Simulation summary

formula & space group & theory & result \\
\hline
K$_3$Tl$_2$PaSe$_6$ & C2/m & r2SCAN+rVV10 & mean Bader basin volume V$_{Bader}$ of K 21.7 Å^3; mean Bader basin volume V$_{Bader}$ of Tl 25.9 Å^3; mean Bader basin volume V$_{Bader}$ of Pa 20.3 Å^3; mean Bader basin volume V$_{Bader}$ of Se 37.1 Å^3 \\
NaSc3Cl8 & No. 166 & r2SCAN+rVV10 & mean Bader basin volume V$_{Bader}$ of Na 8.1 Å^3; mean Bader basin volume V$_{Bader}$ of Sc 10.9 Å^3; mean Bader basin volume V$_{Bader}$ of Cl 30.1 Å^3 \\
Sr$_2$CaAu & Cmcm & DFT (r2SCAN) & mean Bader basin volume V$_{Bader}$ of Sr 28.6 Å^3; mean Bader basin volume V$_{Bader}$ of Ca 37.7 Å^3; mean Bader basin volume V$_{Bader}$ of Au 59.4 Å^3 \\
MnRhGa2 & P4/mmm & DFT (r2SCAN) & mean Bader basin volume V$_{Bader}$ of Mn 12.8 Å^3; mean Bader basin volume V$_{Bader}$ of Rh 16.3 Å^3; mean Bader basin volume V$_{Bader}$ of Ga 13.0 Å^3 \\
SrAgAl$_2$Si & Imm2 & DFT (r2SCAN) & mean Bader basin volume V$_{Bader}$ of Sr 18.8 Å^3; mean Bader basin volume V$_{Bader}$ of Ag 24.8 Å^3; mean Bader basin volume V$_{Bader}$ of Al 15.4 Å^3; mean Bader basin volume V$_{Bader}$ of Si 29.7 Å^3 \\
Au$_8$Ga & Immm & DFT (r2SCAN) & mean Bader basin volume V$_{Bader}$ of Au 17.9 Å^3; mean Bader basin volume V$_{Bader}$ of Ga 12.7 Å^3 \\
Nb$_5$Pd$_2$ & I4/mmm & DFT (r2SCAN) & mean Bader basin volume V$_{Bader}$ of Nb 16.9 Å^3; mean Bader basin volume V$_{Bader}$ of Pd 17.9 Å^3 \\
SrLaCuSe$_3$ & Pnma & r2SCAN+rVV10 & mean Bader basin volume V$_{Bader}$ of Sr 19.1 Å^3; mean Bader basin volume V$_{Bader}$ of La 21.7 Å^3; mean Bader basin volume V$_{Bader}$ of Cu 14.3 Å^3; mean Bader basin volume V$_{Bader}$ of Se 31.4 Å^3 \\